HSE06 gives F_O in non-crystalline W0.25O0.75 (remark: this method missed its lab check; a learned potential made the glass) a SD of vertical charge transition level from E_VBM across defect sites (q: 0 → +1) of 0.23 eV.
r²SCAN gives Sr2InAl7 in P-4m2 a closest Al–Al contact distance of 2.60 Å, a distance between the nearest indium and aluminum atoms of 2.75 Å and a distance between the nearest strontium and aluminum atoms of 3.45 Å.